Task: estimate the r²SCAN result for Ca3IrCu (Pmmn).
Answer: reflection dip wavelength λ_dip 430 nm and reflectivity at the bottom of the spectral dip 42 %

Q: What does HSE12s give for the (110) surface of TaNbNi (Fmmm) (6.3 Å film)?
A: The WF is 4.1 eV.

Task: estimate the HSE06 result for the (102) facet of magnesium zinc oxide Mg3ZnO4 (Pmmm) (terminated by Mg3ZnO4 over Mg3ZnO4, from the bulk band edges).
Answer: VBM depth below vacuum 5.7 eV

Task: estimate the r²SCAN result for Sr3OsN3 (P63/m).
Answer: splitting between the top valence band and the next same-spin band 0.89 eV

Q: What does r²SCAN+U give for the sodium iron fluoride NaFe2F6 (P4_2nm)?
A: The compression modulus is 80 GPa.

Q: What does r²SCAN with HSE06 band edges give for N on Se's site in CdZn4Se5 (R3m) (site 3a at 0 0 0.64, in the growth that favours it most) (remark: further charges may be stable)?
A: The defect formation energy at mid-gap is 2.01 eV.

Q: What does r²SCAN give for amorphous HfO2 with an IrSb overlayer (remark: a learned potential made the glass)?
A: The work function of the separated electrode is 4.454 eV and the unrelaxed work of separation is 0.207 J m⁻².

Task: estimate the r²SCAN+rVV10 result for AGSe (AgGaSe2) (P-4m2).
Answer: Ag phonon band center 75 cm^-1, Ga phonon band center 170 cm^-1 and Se phonon band center 154 cm^-1

Q: What does r²SCAN give for MgCdS2 (I-42d)?
A: The ab-plane hole mass is 1.3 m_0 and the m*_h,∥c is 1.3 m_0.

Task: estimate the LDA result for Fe2PtPdNi2 (P4/mmm).
Answer: magnetic moment per atom 1.2 μB/atom

Q: What does HSE06 give for Ag_i in non-crystalline SnO (atomic ratio Sn:O = 33.3:66.7) (remark: this method failed its lab check; a learned potential made the glass)?
A: The CTL standard deviation across sites, (+2/+1), relative to E_VBM is 0.41 eV.

Task: estimate the SCAN result for K2HOBr(100) surface (P2_1/m) (6.3 Å thick film).
Answer: surface EA 0.8 eV

Q: What does r²SCAN+rVV10 give for C3H5ClCu2N4S (C2/c)?
A: The Cu 3d electron count per atom (filled states) is 9.7, the barycentre of the filled part of the Cu 3d band referenced to the valence band edge E_v is -1.07 eV, the C 2p electron count per atom (filled states) is 2.7, the barycentre of the filled part of the C 2p band referenced to the valence band edge E_v is -5.97 eV, the N 2p electron count per atom (filled states) is 2.9 and the barycentre of the filled part of the N 2p band referenced to the valence band edge E_v is -5.92 eV.

Task: estimate the r²SCAN + spin-orbit coupling result for mobile holes (h⁺) in 2H-molybdenum diselenide (remark: The undoped crystal's own electrons and holes change the coefficient by 10 μV/K or more up to 10¹⁸ per cm³ at 900 K, and the second set's often at heavier doping and lower temperature too. Those values hang on the gap, and on giving electrons and holes the same relaxation time. r2SCAN usually makes a gap too narrow. HSE06 gives these bands a gap of 1.46 eV).
Answer: thermoelectric power at room temperature and a carrier density of 1e+18 cm⁻³ 483 μV K⁻¹, thermoelectric power at room temperature and a carrier density of 1e+19 cm⁻³ 288 μV K⁻¹, thermoelectric power at room temperature and a carrier density of 1e+20 cm⁻³ 122 μV K⁻¹ and thermoelectric power at room temperature and a carrier density of 1e+21 cm⁻³ 46 μV K⁻¹

Task: estimate the r²SCAN result for L21 TiRu2Ge.
Answer: energy above the convex hull 0.0 meV per atom, cohesive energy 6.05 eV per atom and volumetric mass density 9.73 g/cm3

Q: What does r²SCAN give for neutral v_W in intermetallic W3Mo (P4/mmm) (2e site (0, 0.5, 0.5), under W-rich conditions)?
A: The formation enthalpy is 3.5 eV.